Calculated properties

HfS [I41md] (-3% biaxial strain in the (001) plane) was studied in AM05 (remark: without LO-TO splitting), where its maximum zone-center phonon frequency (no LO-TO splitting) equals 375 1/cm. orthorhombic Cs2KTiF6 [Immm] was studied in r²SCAN+U, where its K NQCC (absolute value) equals 0.303 MHz, its highest ν_NQR(K) equals 0.155 MHz, its main component V_zz of the EFG tensor at Ti equals 8.97 ×10²¹ V/m², its EFG asymmetry parameter η at the Ti site equals 0.17, its Ti NQCC (absolute value) equals 53.6 MHz and its highest ν_NQR(Ti) equals 11.4 MHz. C20H30N4O10 [P-1] was studied in r²SCAN+rVV10, where its 2p-projected electron count per C site in the occupied bands equals 2.6, its centroid of the occupied C 2p PDOS (E_VBM = 0) equals -5.08 eV, its 1s-projected electron count per H site in the occupied bands equals 0.6, its centroid of the occupied H 1s PDOS (E_VBM = 0) equals -5.19 eV, its 2p-projected electron count per O site in the occupied bands equals 4.7 and its centroid of the occupied O 2p PDOS (E_VBM = 0) equals -3.42 eV. Within r2SCAN meta-GGA, rhombohedral Bi2MgHfO6 [R3] is found to have a Pugh's ductility index (B/G) of 2.32, a speed of longitudinal sound waves of 3.96 km s⁻¹, a transverse elastic wave velocity v_t of 2.07 km s⁻¹, an average sound velocity of 2.31 km s⁻¹, a T_D of 289 K and a glass limit of κ_lat of 0.79 W/m-K. Within r2SCAN meta-GGA, monoclinic Y3Ga8 [C2/m] is found to have an elastic modulus c46 of -10.5 GPa. monoclinic Sc6As2P3S [C2/m] was studied in r2SCAN meta-GGA, where its lightness in the CIE L*a*b* color space equals 69, its CIELAB red-green coordinate a* equals -1, its b* equals 1 and its CIELAB chroma equals 2. P-type carriers in tetragonal cadmium diphosphide [I4122] was studied in HSE06 + SOC, where its thermoelectric power (TEP) at 600 K with doping of 1e+18 per cubic centimetre equals 579 μV/K, its thermoelectric power (TEP) at 600 K with doping of 1e+19 per cubic centimetre equals 382 μV/K, its thermoelectric power (TEP) at 600 K with doping of 1e+20 per cubic centimetre equals 194 μV/K and its thermoelectric power (TEP) at 600 K with doping of 1e+21 per cubic centimetre equals 56 μV/K. Within r²SCAN+rVV10, monoclinic AgUCl6 [C2/m] is found to have an elastic modulus c46 of -1.1 GPa. Within r2SCAN meta-GGA, MgHfN2 [I41/amd] (at 300 K) is found to have a lattice thermal conductivity κ_L of an individual 100 nm crystallite along the a axis of 6.4 W/m-K, a lattice thermal conductivity along the b axis within a single 100 nm grain of 6.4 W/m-K and a κ_L ∥ c (within one 100 nm grain) of 5.4 W/m-K. Within r²SCAN+rVV10, N-terminated TaN (11−21) (ε-TaN structure) with a Pb (111) overlayer is found to have an interfacial cleavage energy of 1.14 J/m2, an adhesion work (no more than twice the surface energy of the metal) of 0.93 J/m2, an equilibrium contact angle of 0 degrees and a film–substrate separation of 2.06 Å. Negative charge carriers (e⁻) in trigonal MgSnTeO6 [P321] was studied in r²SCAN + SOC, where its peak relaxation-time-normalized power factor at 300 K equals 2.4 ×10¹⁰ W/(m K² s), its peak relaxation-time-normalized power factor at 600 K equals 6.5 ×10¹⁰ W/(m K² s) and its peak relaxation-time-normalized power factor at 900 K equals 12 ×10¹⁰ W/(m K² s). rhombohedral Li4OsH6 [R-3c] was studied in r2SCAN meta-GGA, where its vib. free energy (50 K) equals 131 meV/atom, its vib. free energy (100 K) equals 130 meV/atom, its vib. free energy (200 K) equals 124 meV/atom, its vib. free energy (298 K) equals 113 meV/atom, its vib. free energy (600 K) equals 54 meV/atom and its vib. free energy (1000 K) equals -71 meV/atom.